Computed values

Fe4N3 (space group I4/mmm) (spins alternating (110) planes) was studied in r2SCAN (remark: doubtful: it includes the strain energy of another functional's geometry), where its energy relative to the ferromagnetic start equals 101.8 meV per Fe atom.